First-principles data

Crystal; Space group; Functional; Result
Fe₃O₂(PO₄)₂; P2₁/c, #14; r2SCAN+U shifted to the HSE06 gap; "refractive index in the long-wavelength limit 2.16; high-frequency relative permittivity 4.65; 589 nm refractive index 2.79; double refraction at long wavelengths 0.243; birefringence at 589 nm 0.804; direct absorption edge (α = 1 μm⁻¹) 2.11 eV"
C₇H₁₇EuO₁₁; P1̄, #2; r2SCAN+rVV10 shifted to the HSE06 gap; "refractive index in the long-wavelength limit 1.58; high-frequency relative permittivity 2.50; 589 nm refractive index 1.61; double refraction at long wavelengths 0.121; birefringence at 589 nm 0.140; Abbe coefficient 22"
TlU(PO₄)₂; P3̄m1, #164; r2SCAN+U shifted to the HSE06 gap; "refractive index in the long-wavelength limit 1.77; high-frequency relative permittivity 3.13; 589 nm refractive index 1.81; double refraction at long wavelengths 0.028; birefringence at 589 nm 0.029; Abbe coefficient 22"
CsMgVI₆; C2, #5; r2SCAN+U+rVV10 shifted to the HSE06 gap; "refractive index in the long-wavelength limit 1.98; high-frequency relative permittivity 3.90; 589 nm refractive index 2.08; double refraction at long wavelengths 0.070; birefringence at 589 nm 0.582; direct absorption edge (α = 1 μm⁻¹) 1.97 eV"